First-principles data

compound  space group  functional  result
cubic disilver oxide  Pn-3m  r2SCAN+rVV10  cell volume (6 atoms) 105.7 Å³; volume per atom 17.62 Å³
Sc2HfN2  R-3m  r2SCAN meta-GGA  cell volume (hexagonal axes, 15 atoms) 212.1 Å³
AlGa3B4N4As4  P-6m2  MACE-MPA-0+D3(BJ) (machine-learned potential)  cell volume 232.1 Å³; number of formula units Z 1
Cd4HgS4Se  Imm2  PET-MAD-S 1.6 (machine-learned potential)  cell volume 523.9 Å³; number of formula units Z 2; volume per atom 26.19 Å³
C11H16BrN  P21  r2SCAN+rVV10  cell volume 541.1 Å³; number of formula units Z 2
FeCd13  C2/m  PET-OMat-S (machine-learned potential)  cell volume 610.3 Å³; number of formula units Z 2
Cd3ZnS3Se  Pm  DFT (PBEsol)  cell volume (8 atoms) 193.2 Å³
Zr4NiGa  P4/mcc  r2SCAN meta-GGA  cell volume 233.0 Å³; number of formula units Z 2
Li2SrSiTe4  I-42m  r2SCAN meta-GGA  cell volume (16 atoms) 485.4 Å³
Ta3Te  Pm-3n  MS-PBEl  cell volume 145.0 Å³; number of atoms in the cell 8
ScSi  Fm-3m  r2SCAN meta-GGA  cell volume (8 atoms) 163.7 Å³; volume per atom 20.46 Å³
ZnNbF6  Pnma  r2SCAN meta-GGA  cell volume 370.9 Å³; number of atoms in the cell 32